DFT results

- Au<sub>5</sub>HCl<sub>4</sub> [I4/mmm, No. 139]: r2SCAN+D3(BJ) volume of the unit cell 472.4 Å³, number of atoms in the cell 20
- ZrTe (zirconium monotelluride) [P-6m2, No. 187]: GGA-PBEsol volume of the unit cell 46.66 Å³, number of atoms in the cell 2, volume per atom 23.33 Å³
- Pb2HgTe3 [P-3m1]: DFT-LDA volume of the unit cell (6 atoms) 180.7 Å³, volume per atom 30.11 Å³
- TaMoN [P4/nmm]: SevenNet-0 (machine-learned potential) volume of the unit cell (Z = 2) 75.39 Å³
- Y2CuIn [Fm-3m]: PET-OMat-S (machine-learned potential) volume of the unit cell 388.0 Å³, number of formula units Z 4
- WZ indium(III) phosphide: r2SCAN+rVV10 volume of the unit cell (4 atoms) 102.0 Å³
- RbAuBr<sub>3</sub> [C2/m, No. 12]: PW91 volume of the unit cell 724.4 Å³, number of atoms in the cell 20
- LiRh<sub>2</sub>Bi [Fm-3m, No. 225]: r2SCAN+rVV10 volume of the unit cell (Z = 4) 246.1 Å³
- HfVO4 [Pc]: PET-OMat-S (machine-learned potential) volume of the unit cell (Z = 2) 130.9 Å³
- Sc4BiSe3 [Cmmm]: SevenNet-0 (machine-learned potential) volume of the unit cell 359.4 Å³, number of formula units Z 2
- ordered SnSe<sub>0.75</sub>S<sub>0.25</sub> [Pm-3m, No. 221]: DFT-LDA volume of the unit cell (8 atoms) 200.3 Å³
- LiMgBN<sub>2</sub> [I-4m2, No. 119]: r²SCAN volume of the unit cell (10 atoms) 125.2 Å³